1. Br6 Co1 Tl3 (Cmc2<sub>1</sub>): r2SCAN+U+rVV10 magnetization 0.081 T, spin polarization ratio at the Fermi level 5 %
2. cesium magnesium tribromide (P6<sub>3</sub>/mmc): B3LYP calculated direct band gap 5.610 eV
3. rutile stannic oxide (P4<sub>2</sub>/mnm): r2SCAN+rVV10 density 6.95 g/cc, cohesive energy E<sub>c</sub> 5.01 eV atom⁻¹ [expt.: density = 6.85 g/cm³ (rutile), cohesive energy = 4.76 eV per atom (heats of formation)]
4. LiPrSn2 (Cmcm): DFT-r2SCAN interband part of Im ε(ω) at a photon energy of 0.5 eV 52, interband part of Im ε(ω) at a photon energy of 0.75 eV 37, interband part of Im ε(ω) at a photon energy of 1 eV 32, interband part of Im ε(ω) at a photon energy of 1.25 eV 28, interband part of Im ε(ω) at a photon energy of 1.5 eV 24, interband part of Im ε(ω) at a photon energy of 2 eV 19
5. cubic ThP(100)/tetragonal ScPO<sub>4</sub>(110) Schottky contact: r2SCAN+rVV10 with HSE06 band edges (remark: this method failed a lab check: a barrier's change between two metals on one substrate) electron injection barrier 1.04 eV, hole injection barrier 5.67 eV
6. B1 Ca1 Pt2 (P6<sub>2</sub>22): DFT-r2SCAN mean net atomic charge of Ca from Bader analysis 1.44 e, mean net atomic charge of Pt from Bader analysis -0.87 e, mean net atomic charge of B from Bader analysis 0.30 e
7. arsenic(III) selenide (P2<sub>1</sub>/m), (201) face, half a layer of As<sub>16</sub>Se<sub>18</sub> termination above 3 Se: r2SCAN+rVV10 specific surface energy 0.33 J m-2
8. Hg3 Mg1 Te4 (Pmn2<sub>1</sub>), (110) face, MgTe termination above HgTe, from the bulk band edges: r2SCAN+rVV10 E<sub>vac</sub> − E<sub>CBM</sub> 4.79 eV
9. Mg2 Pb1 Te5 Zn2 (R3m): DFT-r2SCAN effective mass of electrons 0.78 mₑ
10. Mg2 O8 Pt3 (R-3m): DFT-r2SCAN nearest-neighbour bond length d(Pt–O) 2.00 Å, nearest-neighbour bond length d(Mg–O) 2.13 Å
11. Ni2 P2 Zr1 (I4/mmm), +0.5% biaxial strain in the (100) plane: DFT-HSE06 N(E) within ~0.2 eV of E<sub>F</sub> 0.180 states/eV per atom, elastic strain energy 0.725 meV per atom, average in-plane stress (tensile positive) 1.836 GPa
12. Ag3 In1 Sb2 (I4/mmm): PET-OMat-S (machine-learned potential) heat of formation 0.12 eV atom⁻¹
13. Sr3Pd4As4 (Immm): DFT-r2SCAN density 6.86 g/cc, E<sub>hull</sub> (compound itself excluded from the hull) 19 meV per atom, cohesive energy E<sub>c</sub> 3.99 eV atom⁻¹, DOS at the Fermi level 0.49 per eV per atom
14. rhombohedral Bi (R-3m), +3% uniaxial strain along [1-100], other dimensions held: r2SCAN+rVV10 N(E) within ~0.2 eV of E<sub>F</sub> 0.074 states/eV per atom, elastic strain energy 6.892 meV per atom, uniaxial stress (+ tensile, − compressive) 2.100 GPa
15. Co<sub>0.733</sub>Ru<sub>0.267</sub>Ga (Pm-3m), random solid solution: DFT-r2SCAN average magnitude of the local Co spin moment (atomic spheres) 0.50 μ_B
16. RuB (P-6m2): DFT-HSE06 N(E) within ~0.2 eV of E<sub>F</sub> 0.200 states/eV per atom, Fermi velocity averaged over the Fermi surface 8.819 10⁵ m/s
17. Au9 La3 Sn2 (Immm): DFT-r2SCAN calculated band gap with SOC 0.00 eV
18. Ca3 Cu9 Ga2 (Immm): DFT-r2SCAN mean net atomic charge of Ca from Bader analysis 1.39 e, mean net atomic charge of Cu from Bader analysis -0.43 e, mean net atomic charge of Ga from Bader analysis -0.13 e
19. C<sub>6</sub>H<sub>4</sub>Br<sub>2</sub>S (P2<sub>1</sub>/c): rVV10 (remark: doubtful) effective mass of electrons 6.15 mₑ
20. Ag3 Mg1 Sc4 (Pmmm): DFT-r2SCAN mean net atomic charge of Sc from Bader analysis 1.42 e, mean net atomic charge of Ag from Bader analysis -1.96 e
21. B2 Er1 Ir3 (P6/mmm), (30-31) face: DFT-r2SCAN work function φ 4.44 eV
22. V1.75Fe0.25O3 (C2/c), random alloy: r2SCAN+U avg. NN spacing (V–O) 2.03 Å, avg. NN spacing (Fe–O) 2.05 Å
23. C5 Co3 Sr4 (P-1): DFT-r2SCAN G-modulus 29.7 GPa, elastic modulus (E) 77.9 GPa, Poisson ratio (ν) 0.31, density 4.52 g/cc, hydrostatic bulk modulus 68.9 GPa, universal anisotropic index 2.7
24. At2 H1 Lu1 (P6<sub>3</sub>/mmc), at 2 GPa: rVV10 (remark: without LO-TO splitting) highest optical phonon frequency at Γ 848 1/cm